Task: estimate the r2SCAN result for thenardite (Na2SO4).
Answer: cell volume V (56 atoms) 698.9 Å³

Task: estimate the BEEF-vdW result for CdCl2-type CoCl2.
Answer: unit cell volume (hexagonal axes) 204.1 Å³, number of formula units Z 3 and volume per atom 22.68 Å³